DFT results

compound; space group; method; result
V2Rh3O10; P2_1/c; r2SCAN+DMFT at 600 K; magnetic-ion contribution to the states at the poorer edge of the DMFT gap (0 if there is no gap or a wide band sets it) 0.00 %
ZnNiZr2; P4/mmm; SevenNet-0 (machine-learned potential); "stiffness matrix element C44 33.18 GPa; Hill-averaged Poisson ratio 0.432; polycrystalline longitudinal sound velocity 4.624 km s⁻¹; S-wave velocity of the polycrystalline material 1.601 km s⁻¹; elastic Debye temperature θD 208.8 K"